{"formula": "MgGeN2", "sg": "R-3m", "xc": "DFT-r2SCAN", "volume [Å³/atom]": 9.4}
{"formula": "Y₃Co₄", "sg": "Immm", "xc": "DFT-r2SCAN", "volume [Å³/atom]": 19.3}